Simulation summary

compound  space group  theory  result
LaAgAs2  Pbcm  r²SCAN  states at the Fermi level per eV per atom of its element (La 5d) 0.062; states at the Fermi level per eV per atom of its element (La 4f) 0.030; states at the Fermi level per eV per atom of its element (Ag 4d) 0.029; states at the Fermi level per eV per atom of its element (As 4s) 0.007; states at the Fermi level per eV per atom of its element (As 4p) 0.12
Zr2CuAg  P4mm  r²SCAN  states at the Fermi level per eV per atom of its element (Zr 4d) 0.73; states at the Fermi level per eV per atom of its element (Cu 3d) 0.059; states at the Fermi level per eV per atom of its element (Ag 4d) 0.036
La5Au2Sn  I4/mcm  r²SCAN  states at the Fermi level per eV per atom of its element (La 5d) 0.96; states at the Fermi level per eV per atom of its element (La 4f) 0.11; states at the Fermi level per eV per atom of its element (Au 5d) 0.071; states at the Fermi level per eV per atom of its element (Sn 5s) 0.034; states at the Fermi level per eV per atom of its element (Sn 5p) 0.26
BaMgZn  P21/c  r²SCAN  states at the Fermi level per eV per atom of its element (Ba 5d) 1.01; states at the Fermi level per eV per atom of its element (Zn 3d) 0.004
Ti4TaB6  Cmmm  r²SCAN  states at the Fermi level per eV per atom of its element (Ti 3d) 0.84; states at the Fermi level per eV per atom of its element (Ta 5d) 0.45; states at the Fermi level per eV per atom of its element (B 2p) 0.081
Ti3RuSe6  R-3  r²SCAN  states at the Fermi level per eV per atom of its element (Ti 3d) 1.23; states at the Fermi level per eV per atom of its element (Ru 4d) 0.77; states at the Fermi level per eV per atom of its element (Se 4p) 0.10
MgRhP  Pnma  r²SCAN  states at the Fermi level per eV per atom of its element (Rh 4d) 0.55; states at the Fermi level per eV per atom of its element (P 3p) 0.42
Sr3Ru2Ge7  Cmmm  r²SCAN  states at the Fermi level per eV per atom of its element (Sr 4d) 0.32; states at the Fermi level per eV per atom of its element (Ru 4d) 0.75; states at the Fermi level per eV per atom of its element (Ge 4s) 0.065; states at the Fermi level per eV per atom of its element (Ge 4p) 0.38
HfZrMoRh  P4mm  r²SCAN  states at the Fermi level per eV per atom of its element (Hf 5d) 0.47; states at the Fermi level per eV per atom of its element (Zr 4d) 0.51; states at the Fermi level per eV per atom of its element (Mo 4d) 1.28; states at the Fermi level per eV per atom of its element (Rh 4d) 0.56
Mg3Rh3Ga2B  P-62m  r²SCAN  states at the Fermi level per eV per atom of its element (Rh 4d) 0.41; states at the Fermi level per eV per atom of its element (Ga 4s) 0.050; states at the Fermi level per eV per atom of its element (Ga 4p) 0.44; states at the Fermi level per eV per atom of its element (B 2p) 0.14
TaNbTe4  P-6m2  r2SCAN+rVV10  states at the Fermi level per eV per atom of its element (Ta 5d) 0.83; states at the Fermi level per eV per atom of its element (Nb 4d) 0.58; states at the Fermi level per eV per atom of its element (Te 5s) 0.007; states at the Fermi level per eV per atom of its element (Te 5p) 0.14
Y3AgSn3  C2/m  r²SCAN  states at the Fermi level per eV per atom of its element (Y 4d) 0.81; states at the Fermi level per eV per atom of its element (Ag 4d) 0.060; states at the Fermi level per eV per atom of its element (Sn 5s) 0.014; states at the Fermi level per eV per atom of its element (Sn 5p) 0.21
MoNi2Rh  Pnma  r²SCAN  states at the Fermi level per eV per atom of its element (Mo 4d) 0.77; states at the Fermi level per eV per atom of its element (Ni 3d) 0.57; states at the Fermi level per eV per atom of its element (Rh 4d) 0.51
Nb2NiIr  P4/mmm  r²SCAN  states at the Fermi level per eV per atom of its element (Nb 4d) 0.92; states at the Fermi level per eV per atom of its element (Ni 3d) 0.50; states at the Fermi level per eV per atom of its element (Ir 5d) 0.38
BaIrAl4  Pmma  r²SCAN  states at the Fermi level per eV per atom of its element (Ba 5d) 0.40; states at the Fermi level per eV per atom of its element (Ir 5d) 0.30; states at the Fermi level per eV per atom of its element (Al 3p) 0.29
PdCuAgAu  P4mm  r²SCAN  states at the Fermi level per eV per atom of its element (Pd 4d) 0.25; states at the Fermi level per eV per atom of its element (Cu 3d) 0.14; states at the Fermi level per eV per atom of its element (Ag 4d) 0.050; states at the Fermi level per eV per atom of its element (Au 5d) 0.058